| Formula | Symmetry | Theory | Remark | Result |
|---|---|---|---|---|
| Ti(0001) on top of PbWO4(001) (scheelite type) | - | r2SCAN+rVV10 | the interface didn't stay intact | film–substrate separation -0.16 Å |
| Ni3AgAu2In6 | R-3 | r2SCAN | - | lowest zone-center optical phonon frequency (negative if imaginary) 59.58 cm⁻¹ |
| La2Mg6Zn3 | P-62m | r2SCAN | - | lanthanum 5d occupation number per atom 2.8; DOS-weighted average of E − EF over occupied La 5d states -1.34 eV; lanthanum 4f occupation number per atom 0.1; DOS-weighted average of E − EF over occupied La 4f states -0.94 eV; zinc 3d occupation number per atom 10; DOS-weighted average of E − EF over occupied Zn 3d states -7.25 eV |
| hexagonal ZnO(10-10)/monoclinic ScTaO4(010) | - | r2SCAN+rVV10 | - | work of separation W_sep 1.88 J/m2; minimum interfacial distance 1.98 Å; interface dipole potential step ΔV 0.149 eV |